First-principles data

When the (100) surface of Sr$_2$MgWO$_6$ in Fm$\bar{3}$m (MgWO$_4$-terminated, with Sr$_2$O$_2$ beneath, from the bulk band edges) is calculated with DFT-HSE06, the surface electron affinity χ is 2.6 eV.
When Ca$_3$Sb in P$\bar{3}$m1 is calculated with DFT-r2SCAN, the formation energy is -0.6 eV atom⁻¹.
We ran DFT-r2SCAN on Al$_2$VS$_4$ in C2/m and found that its abs(C$_Q$) for V is 1.59 MHz and its highest ν$_{NQR}$(V) is 0.324 MHz.
We ran DFT-r2SCAN on Ba$_2$Sr$_6$PdAu in Fm$\bar{3}$m and found that its ħω_p is 2.29 eV, its root mean square (RMS) electron velocity on the Fermi surface is 4.00 ×10⁵ m/s and its ρ$_{0λ}$ product is 42.1 ×10⁻¹⁶ Ω m².
We ran DFT (LDA) on Ti4NiCu in P4/mmm and found that its softest optical mode frequency at q = 0 (negative if unstable) is 118.0 cm^-1.
We ran r2SCAN+rVV10 on CeRhIn$_4$Sb in P4/mmm and found that its shear modulus G is 39 GPa and its E is 99 GPa.
We ran r2SCAN+rVV10 on Ba$_3$Ag$_2$As$_4$ in C2/m and found that its ε′(633 nm) is 7.0 and its absorptive part ε$_2$ of the complex permittivity for 633 nm light is 8.9.
When Ba vacancy in BaPdTeO6 in P312 is calculated with r2SCAN with HSE06 band edges, the double acceptor level (-/2-) above E$_v$ is 0.94 eV and the double acceptor level (-/2-) below E$_c$ is 2.38 eV.
We ran DFT-r2SCAN on PdAu$_2$Zn$_3$ in P4/mmm and found that its CIELAB lightness L* is 89, its a* coordinate in CIELAB color space is 7, its b* is 24 and its C* is 25.
We ran r2SCAN+rVV10 on La$_8$As$_3$PTe$_4$ in R$\bar{3}$m and found that its barycentre of the filled part of the Te 5p band referenced to the Fermi energy is -3.60 eV.
We ran DFT-r2SCAN on MgNi in Pm$\bar{3}$m and found that its ε′(633 nm) is -8.2 and its absorptive part ε$_2$ of the complex permittivity for 633 nm light is 11.
We ran r2SCAN+rVV10 on amorphous Zr68Al32 oxide (remark: a learned potential made the glass) and found that its electronic contribution to the dielectric constant is 4.19 and its static permittivity ε$_s$ is 18.9.
We ran r2SCAN shifted to the HSE06 gap on BaZnCm$_2$S$_5$ in I4/mcm and found that its computed absorption edge offset above E$_g$ is 0.40 eV, its photon energy hν at the 10 per micron onset of direct absorption is 3.27 eV, its direct-transition absorption coefficient α(589 nm) is 0.00 per μm and its maximum theoretical PV efficiency for a 0.5-micrometer-thick absorber (direct absorption only) is 8.5 %.
When ordered Ba$_{0.5}$Sr$_{0.5}$Mg$_2$ in F$\bar{4}$3m is calculated with DFT-r2SCAN, the density of states within about 0.4 eV of the Fermi energy is 0.779 states/eV per atom.
When Tl$_2$Sn$_3$Se$_6$ in C2/m is calculated with r2SCAN+rVV10, the ε′(633 nm) is 9.1 and the absorptive part ε$_2$ of the complex permittivity for 633 nm light is 7.2.
When Ga$_2$AlNAs$_2$ in I$\bar{4}$m2 (at 5 GPa) is calculated with DFT-r2SCAN, the V/N is 18 A^3/atom.
We ran DFT-r2SCAN on TiPd2 in Immm and found that its ε$_2$^inter(3 eV) is 29 and its ε$_2$^inter(5 eV) is 8.8.
When BaSrAl4S4Se4 in C222 is calculated with DFT-PBEsol, the formation energy is -1.4 eV atom⁻¹.
We ran DFT-r2SCAN on Y$_8$PtIn$_2$ in C2/m and found that its Y 4d partial density of states at the Fermi level per eV per Y atom is 0.96, its Pt 5d partial density of states at the Fermi level per eV per Pt atom is 0.22, its In 5s partial density of states at the Fermi level per eV per In atom is 0.016 and its In 5p partial density of states at the Fermi level per eV per In atom is 0.26.
We ran r2SCAN+rVV10 on Au$_4$In$_3$Sn in Pmm2 and found that its crystal density is 12.48 g/cm^3, its energy above the lowest-energy combination of other phases is 10 meV/atom, its cohesive energy E$_c$ is 3.56 eV atom⁻¹ and its density of states at the Fermi level is 0.29 per eV per atom.
When HfPd$_2$Mg in P6$_3$/mmc is calculated with GAM, the V/N is 18 A^3/atom.
When the Rh (111)–B$_2$O$_3$ (01$\bar{1}$1) interface is calculated with r2SCAN+rVV10, the equilibrium interfacial distance d$_0$ is 2.12 angstrom.
We ran DFT-r2SCAN on AuGeSe in Pca2$_1$ and found that its unscreened free-electron (Drude) plasma energy is 3.36 eV, its minimum unscreened plasma energy over polarizations is 2.86 eV, its energy of the lowest-lying plasmon is 17.10 eV, its solar absorptivity of the opaque material is 48 %, its visible transmittance T$_{vis}$ at a film thickness of 10 nm is 22 % and its energy width ΔE of the hyperbolic window is 0.00 eV.
When HfSi$_2$O$_6$ in C222 is calculated with PBE0@PBE, the computed band gap is 7.5 eV.
When ordered Mg$_{0.25}$Zn$_{0.75}$O in P3m1 (+0.75% uniaxial strain along [0001]) is calculated with DFT-PBEsol, the energy relative to the unstrained structure is 0.149 meV/atom and the σ (uniaxial, tension positive) is 0.986 GPa.
When C1 Mn2 Si2 Y1 in P4/mmm, no. 123 is calculated with DFT-r2SCAN, the C11 is 278 GPa, the C12 is 49.1 GPa, the C13 is 51.1 GPa, the C33 is 260 GPa, the C44 is 82.5 GPa and the C66 is 93.9 GPa.
When Li$_3$Mg$_2$PuO$_6$ in C2/m is calculated with r2SCAN shifted to the HSE06 gap, the photon energy hν at the 1 per micron onset of direct absorption is 3.38 eV, the computed absorption edge offset above E$_g$ is 0.23 eV, the photon energy hν at the 10 per micron onset of direct absorption is 5.32 eV, the direct-transition absorption coefficient α(589 nm) is 0.00 per μm and the maximum theoretical PV efficiency for a 0.5-micrometer-thick absorber (direct absorption only) is 0.8 %.
When CsLi$_2$(OH)$_3$ in P2$_1$/m is calculated with r2SCAN shifted to the HSE06 gap, the refractive index n$_b$ at 589 nm is 1.59, the refractive index along c* at a wavelength of 589 nm is 1.60 and the refractive index at 589 nm for light polarized along a is 1.61.
When AgInP$_2$SeS$_5$ in P1 is calculated with r2SCAN+D3(BJ), the formation energy is -0.5 eV atom⁻¹.
We ran HSE06+SOC on negative charge carriers (e⁻) in nitratine (NaNO$_3$) in R$\bar{3}$c and found that its maximum PF/τ at 300 K is 7.7 ×10¹⁰ W/(m K² s), its maximum PF/τ at 600 K is 18 ×10¹⁰ W/(m K² s) and its maximum PF/τ at 900 K is 27 ×10¹⁰ W/(m K² s).
We ran r2SCAN+rVV10 on non-crystalline Y$_2$O$_3$-doped SiO$_2$ (14.3 mol% Y$_2$O$_3$) (remark: a learned potential made the glass) and found that its electronic contribution to the dielectric constant is 2.58 and its static permittivity ε$_s$ is 7.21.
When CuIn$_3$Sb$_2$Te$_2$ in P$\bar{4}$m2 (at 600 K) is calculated with r2SCAN+rVV10, the third-order anharmonic force in classically sampled thermal configurations as a percent of the harmonic force is 29, the 100 × τ$_{4ph}$⁻¹/τ$_{total}$⁻¹ for heat-carrying modes is 31 and the off-diagonal contribution to lattice thermal conductivity in percent is 4.